First-principles data

When Ni₄CuLa₅Sr₅O₂₀ (P1, triclinic) is calculated with r2SCAN+U, the average Bader charge of Sr is 1.59 e, the average Bader charge of La is 2.11 e, the average Bader charge of Cu is 1.31 e, the average Bader charge of Ni is 1.42 e and the average Bader charge of O is -1.27 e.
We ran r2SCAN+D3(BJ) on TlScTe₃ (Cmc2₁, orthorhombic) (remark: without LO-TO splitting) and found that its highest phonon wavenumber at q = 0 (without LO–TO splitting) is 230 cm⁻¹.
When Pt₁₂NiMg₃ (P4/mmm, tetragonal) is calculated with r2SCAN, the ρ_calc is 17.2 g/cm³.
We ran PBEsol on ordered Cd₀.₇₅Hg₀.₂₅Te (Pmm2, orthorhombic) and found that its hole effective mass m_h* harmonically averaged over directions is 0.075 m₀.
When the (101̄0) Ti₄Y₂Ba₆O₁₇ surface (P6₃/mmc, hexagonal) (terminated by Ba₂O₄ (out of Ba₄Ti₄O₆), with 2 O, Ba₂Ti₄O₂ (out of Ba₄Ti₄O₆) and 8 O beneath, from the bulk band edges) is calculated with HSE06, the surface ionisation energy is 6.47 eV.
When GaSiTe (R-3m) is calculated with r2SCAN+rVV10, the exfoliation energy per unit area is 16.3 meV/Å^2, the E_exf is 37 meV atom⁻¹ and the monolayer E_vac − E_VBM is 5.28 eV.
We ran dielectric-dependent PBE0 on a-SiO₀.₄₄N₁.₀₄/GaP (remark: a learned potential made the glass; this method failed its lab check) and found that its calculated band-gap energy of the gate insulator is 5.788 eV.
When the (001) AuAgK₂ surface (Amm2, orthorhombic) is calculated with r2SCAN, the E_surf is 0.16 J/m².
We ran r2SCAN+rVV10 on Ag₂ZnSnS₄(110) on a CuAlTe₂(001) substrate and found that its work of separation per unit area is 0.652 J/m², its shortest interatomic distance across the interface is 2.20 Å and its potential step due to the interface dipole is 0.330 eV.
When V3Mo3Au2 (R32) (on the lattice of V3Mo3Ni2) is calculated with LDA, the N(E) within ~0.2 eV of E_F is 1.256 states/eV per atom.
We ran HSE06 on PdRb₂F₄ (P4/mmm, tetragonal) and found that its calculated band gap is 3.83 eV.
When Zn₂CuHf₃ (P4/mmm, tetragonal) is calculated with r2SCAN, the DOS at the Fermi level is 0.78 per eV per atom.
We ran r2SCAN on Sr3LuRhO6 (R-3c) and found that its shortest Rh–O distance is 2.08 Å, its shortest Lu–O distance is 2.23 Å and its shortest Sr–O distance is 2.50 Å.
We ran r2SCAN on Cu₃NiCo₄ (R3̄m, rhombohedral) and found that its length of lattice vector a is 4.984 Å and its unit cell dimension c is 12.29 Å.
When Ac₆CmO₁₂ (R3̄, rhombohedral) is calculated with r2SCAN, the electron DOS effective mass is 4.5 m₀, the electron effective density of states (Nc) at 300 K is 2.4e+20 per cm³, the E(next same-spin CB) − E(lowest CB) is 0.00 eV, the energy separation to the opposite-spin conduction band minimum is 1.74 eV, the hole effective mass m_p* is 7.2 m₀ and the hole DOS effective mass is 13 m₀.
When KEuIrH6 (F-43m) (at 300 K) is calculated with r2SCAN, the heat capacity at constant volume (C_v) is 1.63 MJ/(m³ K).
When the (010) surface of CuSe (Cmcm) (ending in Cu over half a plane of Se, 2 Cu and 2 Se) is calculated with r2SCAN, the work function Φ is 4.98 eV.
We ran HSE06 on Heusler Fe₂MnSi (under biaxial strain of -1.5% in the (001) plane) and found that its calculated band gap is 0.00 eV.
We ran r2SCAN+rVV10 shifted to the HSE06 gap on Rb3Na2I3Cl2 (I4/mmm) and found that its direct absorption edge (α = 1 μm⁻¹) is 4.79 eV, its calculated absorption threshold measured from the band-gap energy is 0.05 eV, its direct absorption edge (α = 10 μm⁻¹) is 5.68 eV, its direct contribution to the absorption coefficient at 589 nm is 0.00 per μm and its η_max of an ideal 0.5 μm thick solar cell (direct transitions only) is 0.0 %.
We ran HSE06 with r2SCAN's spin-orbit shift on monolayer MoTe₂ stacked on monolayer PtO₂ and found that its calculated band gap of PtO₂ is 3.429 eV and its calculated band gap of MoTe₂ is 1.367 eV.
We ran r2SCAN on KTaB2O6 (Pmn21) and found that its electron effective mass along b is 0.65 m₀, its m_e* along c is 1.9 m₀ and its m_e* along a is 3.2 m₀.
When AsS₂ (C2/m, monoclinic) is calculated with r2SCAN+rVV10, the intralayer electron effective mass is 0.36 m₀, the electron DOS effective mass is 1.4 m₀, the electron effective density of states (Nc) at 300 K is 4e+19 per cm³, the energy difference between the first and second conduction bands is 0.13 eV, the hole effective mass m_p* is 0.34 m₀ and the in-plane hole effective mass is 0.23 m₀.
When CdMg₂O₃ (Cc, monoclinic) is calculated with r2SCAN (remark: signs depend on the cell's orientation), the second-harmonic generation coefficient d33 is 5.89 pm/V, the second-harmonic generation coefficient d12 is 2.49 pm/V, the second-harmonic generation coefficient d11 is -2.28 pm/V, the second-harmonic generation coefficient d32 is -1.06 pm/V, the second-harmonic generation coefficient d31 is -1.03 pm/V and the second-harmonic generation coefficient d13 is 0.09 pm/V.
When SrGeSe₂ (Pmc2₁, orthorhombic) is calculated with HSE06 + spin-orbit coupling, the intrinsic carrier concentration at 600 K is 9e+14 per cm³ and the intrinsic carrier concentration at 900 K is 6.5e+16 per cm³.
We ran r2SCAN on the 193Ir Mössbauer spectrum of IrRhSrB₂ (I4̄m2, tetragonal) and found that its Ir Mössbauer isomer shift with respect to iridium metal is 0.49 mm/s.
We ran r2SCAN shifted to the HSE06 gap on GaMnCuSe₃ (Cm, monoclinic) and found that its n(0) is 2.72, its high-frequency dielectric constant ε_∞ is 7.37, its 589 nm refractive index is 3.02, its Δn (long-wavelength limit) is 0.062, its optical anisotropy Δn (589 nm) is 0.490 and its direct absorption edge (α = 1 μm⁻¹) is 1.56 eV.
When Zn₂Au₂Sc (P2₁/m, monoclinic) is calculated with r2SCAN, the color coordinate L* is 81, the redness (a*) is 2, the CIE b* is 5 and the chroma (C*_ab) is 5.
When C₂₆H₄₀P₂ (P1̄, triclinic) is calculated with r2SCAN+rVV10, the E above hull is 87 meV atom⁻¹, the energy of cohesion is 4.53 eV per atom and the ρ_calc is 1.18 g/cm³.
We ran BEEF-vdW on bismuth substituting for tin in SnCuAg₂S₄ (I4̄, tetragonal) (on 1 of 4 sublattice sites) and found that its N(E) within ~0.4 eV of E_F is 0.624 states/eV per atom.
We ran r2SCAN on IrU₂C₂ (I4/mmm, tetragonal) (remark: doubtful) and found that its formation enthalpy is -0.50 eV per atom.
We ran r2SCAN, against HSE06's band edges on interstitial Co in ZnBeSi2N4 (I-4) and found that its donor level below the CBM is 0.46 eV, its acceptor energy level E_A measured from the top of the valence band is 4.32 eV and its deepest defect level measured from the nearest band edge is 2.11 eV.
When a mercury interstitial in ordered Hg₀.₅Zn₀.₅S (Cm, monoclinic) is calculated with HSE06 (remark: further charges may be stable), the ε(+2/+1) − E_v is 1.49 eV, the E_c − ε(+2/+1) is 0.04 eV, the ε(+1/0) − E_v is 1.52 eV and the donor ionization energy (+1/0) is 0.00 eV.